Task: estimate the r2SCAN+rVV10 with HSE06 band edges result for the perovskite NdScO3 (100)/rhombohedral SrCN2 (01-12) interface (remark: 4f levels left out).
Answer: valence offset (film less substrate) -1.42 eV and conduction offset (film less substrate) 0.29 eV

Q: What does r2SCAN+rVV10 with HSE06 band edges give for the hexagonal SrAs (10-10)/tetragonal CuInS2 (101) interface?
A: The valence offset (film less substrate) is 0.393 eV and the conduction offset (film less substrate) is -0.224 eV.

Task: estimate the r2SCAN+rVV10 with HSE06 band edges result for the SiC (110) [F-43m]/β-Mg2V2O7 (001) interface.
Answer: valence offset (film less substrate) 2.42 eV and conduction offset (film less substrate) 0.42 eV

Q: What does r2SCAN+rVV10 with HSE06 band edges give for the monoclinic BiVO4 (010)/orthorhombic CaSO4 (010) interface?
A: The valence offset (film less substrate) is 0.730 eV and the conduction offset (film less substrate) is -4.35 eV.

Q: What does r2SCAN+rVV10 with HSE06 band edges give for the cubic CdS (100)/tetragonal CsN3 (112) interface?
A: The valence offset (film less substrate) is 0.86 eV and the conduction offset (film less substrate) is -2.43 eV.

Q: What does r2SCAN+rVV10 with HSE06 band edges give for the cubic CrN (100)/tetragonal GeO2 (110) interface?
A: The valence offset (film less substrate) is 3.11 eV and the conduction offset (film less substrate) is 0.98 eV.

Task: estimate the r2SCAN+rVV10 with HSE06 band edges result for the tetragonal CuAlSe2 (101)/monoclinic TiS3 (001) interface.
Answer: valence offset (film less substrate) 0.13 eV and conduction offset (film less substrate) 1.35 eV

Task: estimate the r2SCAN+rVV10 with HSE06 band edges result for P63/mmc Al5C3N(0001) on F-43m AlSb(111)B.
Answer: valence offset (film less substrate) -1.88 eV and conduction offset (film less substrate) -1.13 eV

Task: estimate the r2SCAN+rVV10 with dielectric-dependent hybrid r2SCAN band edges result for the tetragonal ZnSiAs2 (110)/tetragonal AgGaS2 (110) interface, fit 2 (remark: this method missed its lab check).
Answer: valence offset (film less substrate) 1.08 eV and conduction offset (film less substrate) 0.20 eV

Q: What does r2SCAN+rVV10 with HSE06 band edges give for the cubic SrS (100)/pyrochlore La2Zr2O7 (110) interface?
A: The valence offset (film less substrate) is 1.40 eV and the conduction offset (film less substrate) is -0.726 eV.

Q: What does r2SCAN+rVV10 with HSE06 band edges give for F-43m TiPtSn(110) on P63/mmc BN(0001)?
A: The valence offset (film less substrate) is 2.49 eV and the conduction offset (film less substrate) is -1.82 eV.

Task: estimate the r2SCAN+rVV10 with HSE06 band edges result for the tetragonal PbTiO3 (100)/tetragonal Cu2CdGeSe4 (001) interface.
Answer: valence offset (film less substrate) -0.80 eV and conduction offset (film less substrate) 1.23 eV

Task: estimate the r2SCAN+rVV10 with HSE06 band edges result for the tetragonal BaZrN2 (001)/cubic Si (100) interface.
Answer: valence offset (film less substrate) -0.45 eV and conduction offset (film less substrate) 0.42 eV

Task: estimate the r2SCAN+rVV10 with HSE06 band edges result for F-43m GaP(100) on Pnma BaCO3(101).
Answer: valence offset (film less substrate) 3.39 eV and conduction offset (film less substrate) -0.67 eV

Task: estimate the r2SCAN+rVV10 with HSE06 band edges result for the rhombohedral KLaO2 (0001)/rhombohedral AgInO2 (11-20) interface.
Answer: valence offset (film less substrate) 0.87 eV and conduction offset (film less substrate) 4.38 eV

Q: What does r2SCAN+rVV10 with HSE06 band edges give for the ε-GaSe (0001)/rhombohedral NaInS2 (10-11) interface?
A: The valence offset (film less substrate) is 0.464 eV and the conduction offset (film less substrate) is -0.560 eV.